First-principles data

LaAgIn (P-6m2) by r2SCAN meta-GGA => spin polarization P at the Fermi energy 30 %